Ni2RuIr intermetallic (I-4m2, tetragonal) by DFT-r2SCAN (remark: metallic, and in good metals electrons carry most of the heat) -> ratio of bulk to shear moduli (K/G) 1.99, longitudinal sound velocity vL 5.96 km/s, transverse acoustic velocity 3.27 km/s, average sound velocity 3.64 km/s, ΘD 471 K, glass limit of κ_lat 1.3 W m-1 K-1
La2MgIr2 intermetallic (C2/c, monoclinic) by DFT-r2SCAN (remark: metallic, and in good metals electrons carry most of the heat) -> ratio of bulk to shear moduli (K/G) 2.89, longitudinal sound velocity vL 3.54 km/s, transverse acoustic velocity 1.72 km/s, average sound velocity 1.93 km/s, ΘD 201 K, glass limit of κ_lat 0.47 W m-1 K-1
CaCr3(BO3)4 (R32, rhombohedral) by r2SCAN+U (remark: metallic, and in good metals electrons carry most of the heat) -> ratio of bulk to shear moduli (K/G) 2.27, longitudinal sound velocity vL 8.80 km/s, transverse acoustic velocity 4.64 km/s, average sound velocity 5.19 km/s, ΘD 726 K, glass limit of κ_lat 2.2 W m-1 K-1
Ca12Bi4N3S (Im-3m) by r2SCAN+rVV10 (remark: metallic, and in good metals electrons carry most of the heat) -> ratio of bulk to shear moduli (K/G) 1.29, longitudinal sound velocity vL 4.84 km/s, transverse acoustic velocity 2.99 km/s, average sound velocity 3.29 km/s, ΘD 337 K, glass limit of κ_lat 0.71 W m-1 K-1
Mn2InO5 (Cmcm) by r2SCAN+U (remark: metallic, and in good metals electrons carry most of the heat) -> ratio of bulk to shear moduli (K/G) 2.49, longitudinal sound velocity vL 6.66 km/s, transverse acoustic velocity 3.41 km/s, average sound velocity 3.81 km/s, ΘD 496 K, glass limit of κ_lat 1.4 W m-1 K-1
SrFe3(PO4)3 (Imma, orthorhombic) by r2SCAN+U -> ratio of bulk to shear moduli (K/G) 2.00, longitudinal sound velocity vL 7.06 km/s, transverse acoustic velocity 3.87 km/s, average sound velocity 4.31 km/s, ΘD 558 K, glass limit of κ_lat 1.6 W m-1 K-1
Mg2Pd2In intermetallic (P4/mbm, tetragonal) by DFT-r2SCAN (remark: metallic, and in good metals electrons carry most of the heat) -> ratio of bulk to shear moduli (K/G) 3.18, longitudinal sound velocity vL 4.19 km/s, transverse acoustic velocity 1.97 km/s, average sound velocity 2.22 km/s, ΘD 253 K, glass limit of κ_lat 0.66 W m-1 K-1
Nb14MoSn (P4/mmm) by DFT-r2SCAN (remark: metallic, and in good metals electrons carry most of the heat) -> ratio of bulk to shear moduli (K/G) 6.75, longitudinal sound velocity vL 4.91 km/s, transverse acoustic velocity 1.73 km/s, average sound velocity 1.96 km/s, ΘD 223 K, glass limit of κ_lat 0.68 W m-1 K-1
P4N4Cl8 (K form) by r2SCAN+rVV10 -> ratio of bulk to shear moduli (K/G) 1.34, longitudinal sound velocity vL 3.24 km/s, transverse acoustic velocity 1.98 km/s, average sound velocity 2.19 km/s, ΘD 237 K, glass limit of κ_lat 0.53 W m-1 K-1
V3CoNi2 intermetallic (P4/mmm, tetragonal) by DFT-r2SCAN (remark: metallic, and in good metals electrons carry most of the heat) -> ratio of bulk to shear moduli (K/G) 2.64, longitudinal sound velocity vL 6.30 km/s, transverse acoustic velocity 3.16 km/s, average sound velocity 3.55 km/s, ΘD 466 K, glass limit of κ_lat 1.4 W m-1 K-1
BaAg2S2 (barium silver sulfide) (P-3m1, trigonal) by DFT-r2SCAN -> ratio of bulk to shear moduli (K/G) 2.87, longitudinal sound velocity vL 3.76 km/s, transverse acoustic velocity 1.83 km/s, average sound velocity 2.06 km/s, ΘD 212 K, glass limit of κ_lat 0.50 W m-1 K-1
HfPd9Zn2 intermetallic (P4/mmm, tetragonal) by DFT-r2SCAN (remark: metallic, and in good metals electrons carry most of the heat) -> ratio of bulk to shear moduli (K/G) 3.37, longitudinal sound velocity vL 4.55 km/s, transverse acoustic velocity 2.10 km/s, average sound velocity 2.36 km/s, ΘD 285 K, glass limit of κ_lat 0.80 W m-1 K-1
La3Co7C2 (R-3m) by DFT-r2SCAN (remark: metallic, and in good metals electrons carry most of the heat) -> ratio of bulk to shear moduli (K/G) 2.10, longitudinal sound velocity vL 4.78 km/s, transverse acoustic velocity 2.58 km/s, average sound velocity 2.88 km/s, ΘD 360 K, glass limit of κ_lat 0.97 W m-1 K-1
CuTi2O5 (copper titanium oxide) (C2/c, monoclinic) by DFT-r2SCAN -> ratio of bulk to shear moduli (K/G) 2.44, longitudinal sound velocity vL 7.49 km/s, transverse acoustic velocity 3.86 km/s, average sound velocity 4.32 km/s, ΘD 586 K, glass limit of κ_lat 1.8 W m-1 K-1
NbMnNi4 intermetallic (C2/m, monoclinic) by DFT-r2SCAN (remark: metallic, and in good metals electrons carry most of the heat) -> ratio of bulk to shear moduli (K/G) 2.57, longitudinal sound velocity vL 5.77 km/s, transverse acoustic velocity 2.92 km/s, average sound velocity 3.27 km/s, ΘD 424 K, glass limit of κ_lat 1.2 W m-1 K-1
Ru2SiB2 (I4/mmm) by DFT-r2SCAN (remark: metallic, and in good metals electrons carry most of the heat) -> ratio of bulk to shear moduli (K/G) 1.71, longitudinal sound velocity vL 8.13 km/s, transverse acoustic velocity 4.66 km/s, average sound velocity 5.18 km/s, ΘD 708 K, glass limit of κ_lat 2.0 W m-1 K-1
Ba5NbN5 (barium niobium nitride) (Pbcm, orthorhombic) by DFT-r2SCAN -> ratio of bulk to shear moduli (K/G) 2.84, longitudinal sound velocity vL 4.10 km/s, transverse acoustic velocity 2.01 km/s, average sound velocity 2.26 km/s, ΘD 239 K, glass limit of κ_lat 0.57 W m-1 K-1
MgIrTaO6 (magnesium iridium tantalum oxide) (P42nm, tetragonal) by DFT-r2SCAN -> ratio of bulk to shear moduli (K/G) 2.08, longitudinal sound velocity vL 6.33 km/s, transverse acoustic velocity 3.43 km/s, average sound velocity 3.82 km/s, ΘD 511 K, glass limit of κ_lat 1.5 W m-1 K-1
C11H11CdNO5 (P-1, triclinic) by r2SCAN+rVV10 -> ratio of bulk to shear moduli (K/G) 2.31, longitudinal sound velocity vL 3.96 km/s, transverse acoustic velocity 2.07 km/s, average sound velocity 2.32 km/s, ΘD 319 K, glass limit of κ_lat 0.96 W m-1 K-1
Cs2Hg3S4 (cesium mercury sulfide) (Ibam, orthorhombic) by r2SCAN+rVV10 -> ratio of bulk to shear moduli (K/G) 2.20, longitudinal sound velocity vL 2.66 km/s, transverse acoustic velocity 1.42 km/s, average sound velocity 1.58 km/s, ΘD 153 K, glass limit of κ_lat 0.32 W m-1 K-1
Ca5TaN5 (calcium tantalum nitride) (Pbcm, orthorhombic) by DFT-r2SCAN -> ratio of bulk to shear moduli (K/G) 2.01, longitudinal sound velocity vL 6.09 km/s, transverse acoustic velocity 3.33 km/s, average sound velocity 3.71 km/s, ΘD 437 K, glass limit of κ_lat 1.1 W m-1 K-1
Zr4Rh7Si6 (zirconium rhodium silicide) (Im-3m, cubic) by DFT-r2SCAN (remark: metallic, and in good metals electrons carry most of the heat) -> ratio of bulk to shear moduli (K/G) 1.90, longitudinal sound velocity vL 6.49 km/s, transverse acoustic velocity 3.61 km/s, average sound velocity 4.02 km/s, ΘD 482 K, glass limit of κ_lat 1.2 W m-1 K-1
V6FeRu intermetallic (Cmmm, orthorhombic) by DFT-r2SCAN (remark: metallic, and in good metals electrons carry most of the heat) -> ratio of bulk to shear moduli (K/G) 1.98, longitudinal sound velocity vL 6.21 km/s, transverse acoustic velocity 3.42 km/s, average sound velocity 3.81 km/s, ΘD 485 K, glass limit of κ_lat 1.3 W m-1 K-1
trizinc tellurate (Zn3TeO6) (R-3, rhombohedral) by DFT-r2SCAN -> ratio of bulk to shear moduli (K/G) 3.52, longitudinal sound velocity vL 5.53 km/s, transverse acoustic velocity 2.51 km/s, average sound velocity 2.83 km/s, ΘD 376 K, glass limit of κ_lat 1.2 W m-1 K-1
Sc4AsSe2S (P2/m, monoclinic) by DFT-r2SCAN (remark: metallic, and in good metals electrons carry most of the heat) -> ratio of bulk to shear moduli (K/G) 1.63, longitudinal sound velocity vL 5.95 km/s, transverse acoustic velocity 3.46 km/s, average sound velocity 3.84 km/s, ΘD 423 K, glass limit of κ_lat 0.98 W m-1 K-1
HoCoB5O10 (P21/c, monoclinic) by r2SCAN+U -> ratio of bulk to shear moduli (K/G) 2.55, longitudinal sound velocity vL 7.21 km/s, transverse acoustic velocity 3.66 km/s, average sound velocity 4.10 km/s, ΘD 591 K, glass limit of κ_lat 1.9 W m-1 K-1
Bi2PdF8 (bismuth palladium fluoride) (C2/m, monoclinic) by r2SCAN+rVV10 -> ratio of bulk to shear moduli (K/G) 2.21, longitudinal sound velocity vL 3.91 km/s, transverse acoustic velocity 2.07 km/s, average sound velocity 2.32 km/s, ΘD 294 K, glass limit of κ_lat 0.81 W m-1 K-1
Y2Ni2Ga intermetallic (Cmmm, orthorhombic) by DFT-r2SCAN (remark: metallic, and in good metals electrons carry most of the heat) -> ratio of bulk to shear moduli (K/G) 2.26, longitudinal sound velocity vL 4.73 km/s, transverse acoustic velocity 2.50 km/s, average sound velocity 2.79 km/s, ΘD 312 K, glass limit of κ_lat 0.76 W m-1 K-1
Sc6RhIr5 intermetallic (Cmmm, orthorhombic) by DFT-r2SCAN (remark: metallic, and in good metals electrons carry most of the heat) -> ratio of bulk to shear moduli (K/G) 2.39, longitudinal sound velocity vL 4.95 km/s, transverse acoustic velocity 2.57 km/s, average sound velocity 2.87 km/s, ΘD 335 K, glass limit of κ_lat 0.86 W m-1 K-1
Na5Sm4Si4O16F (I-4, tetragonal) by DFT-r2SCAN -> ratio of bulk to shear moduli (K/G) 2.27, longitudinal sound velocity vL 5.98 km/s, transverse acoustic velocity 3.15 km/s, average sound velocity 3.52 km/s, ΘD 451 K, glass limit of κ_lat 1.3 W m-1 K-1
Sc3Ga intermetallic (P63/mmc, hexagonal) by DFT-r2SCAN (remark: metallic, and in good metals electrons carry most of the heat) -> ratio of bulk to shear moduli (K/G) 1.66, longitudinal sound velocity vL 5.62 km/s, transverse acoustic velocity 3.24 km/s, average sound velocity 3.60 km/s, ΘD 388 K, glass limit of κ_lat 0.88 W m-1 K-1
LaYCu2Ge2 (lanthanum yttrium copper germanide) (P-3m1, trigonal) by DFT-r2SCAN (remark: metallic, and in good metals electrons carry most of the heat) -> ratio of bulk to shear moduli (K/G) 1.59, longitudinal sound velocity vL 4.95 km/s, transverse acoustic velocity 2.90 km/s, average sound velocity 3.21 km/s, ΘD 350 K, glass limit of κ_lat 0.80 W m-1 K-1